First-principles data

DFT (PBEsol) gives Mn3AsCl2Br [Pm] (-1.5% biaxial strain in the (010) plane) a total magnetic moment per atom of 2.06 μB per atom. r²SCAN+rVV10 predicts that rhombohedral Bi2AsTe [No. 166] has a total magnetic moment per atom of 0.00 μB per atom. DFT (r2SCAN) predicts that rhombohedral BaPb3 [No. 166] has a total magnetic moment per atom of 0.00 μB per atom. hybrid DFT (HSE06) predicts that Pb2FeMoO6 [Fm-3m] (on the lattice of Ba2FeMoO6) (remark: doubtful) has a total magnetic moment per atom of 0.40 μB per atom. DFT (PBEsol) predicts that tetragonal FeGaO4 [No. 109] (biaxially strained by +1.6% in the (001) plane, cell otherwise fixed) has a total magnetic moment per atom of 0.00 μB per atom. DFT (r2SCAN) gives monoclinic Zr2TiFe4As4 [No. 6] a total magnetic moment per atom of 0.00 μB per atom. DFT (r2SCAN) gives Fe2PdAg [P4/mmm] (remark: the magnetic order is undecided) a total magnetic moment per atom of 1.50 μB per atom. DFT (r2SCAN) predicts that tetragonal NaLi2US4 [No. 119] has a total magnetic moment per atom of 0.00 μB per atom. hybrid DFT (HSE06) gives cubic Au7Co [No. 225] (remark: not the ground state) a total magnetic moment per atom of 0.26 μB per atom. DFT-LDA gives tetragonal Pd2Zn [No. 139] a total magnetic moment per atom of 0.00 μB per atom. r²SCAN+rVV10 predicts that orthorhombic lanthanum tritelluride (LaTe3) [No. 63] has a total magnetic moment per atom of 0.00 μB per atom. DFT (r2SCAN) gives Sc6Sb2P [P-62m] a total magnetic moment per atom of 0.23 μB per atom. r²SCAN+U gives ZnCr2(SeO3)4 [Pc] a total magnetic moment per atom of 0.32 μB per atom. r²SCAN+SOC gives ErCoZn [Imma] a total magnetic moment per atom of 1.29 μB per atom. DFT (PBEsol) predicts that orthorhombic Fe2Rh3Pt2Ni [No. 25] has a total magnetic moment per atom of 0.72 μB per atom. DFT (PBEsol) gives monoclinic CrV2NbN4 [No. 12] a total magnetic moment per atom of 0.33 μB per atom. r²SCAN+rVV10 predicts that PaS3 [P21/m] has a total magnetic moment per atom of 0.08 μB per atom. r²SCAN+U+rVV10 gives monoclinic CsK2MnCl6 [No. 14] a total magnetic moment per atom of 0.40 μB per atom. DFT (r2SCAN) gives trigonal Ba3Lu2OsO9 [No. 164] a total magnetic moment per atom of 0.13 μB per atom. DFT (r2SCAN) gives Ir3Sn2Sb [P-62m] a total magnetic moment per atom of 0.00 μB per atom. r²SCAN+rVV10 predicts that orthorhombic FeNb4Te4 [No. 72] (remark: the magnetic order is undecided) has a total magnetic moment per atom of 0.00 μB per atom. r²SCAN+rVV10 gives Rb4Np3S10 [I4/mmm] a total magnetic moment per atom of 0.29 μB per atom. DFT (r2SCAN) predicts that monoclinic GdTa4O12 [No. 6] has a total magnetic moment per atom of 0.47 μB per atom. DFT (r2SCAN) gives Mo3Au5 [Cmmm] (on the lattice of Cr3Au5) (remark: doubtful) a total magnetic moment per atom of 0.44 μB per atom. r²SCAN+U predicts that tetragonal CrSnIrO6 [No. 102] has a total magnetic moment per atom of 0.11 μB per atom. DFT (r2SCAN) gives GdY2SbO7 [Cmcm] a total magnetic moment per atom of 0.00 μB per atom. DFT (r2SCAN) gives tetragonal CoPt4Zn [No. 123] a total magnetic moment per atom of 0.48 μB per atom. DFT (r2SCAN) predicts that cubic Ni2InO4 [No. 227] has a total magnetic moment per atom of 0.43 μB per atom. DFT (r2SCAN) gives monoclinic Ba3Hg4Pb7 [No. 12] a total magnetic moment per atom of 0.00 μB per atom. r²SCAN+rVV10 predicts that triclinic Fe2SeS2 [No. 1] (remark: the magnetic order is undecided) has a total magnetic moment per atom of 0.02 μB per atom. DFT (r2SCAN) gives NaCa3Nb4N8 [R-3m] a total magnetic moment per atom of 0.00 μB per atom. DFT-LDA gives MnAgCuAl [F-43m] (+2% biaxial strain in the (001) plane, other dimensions held) a total magnetic moment per atom of 0.90 μB per atom.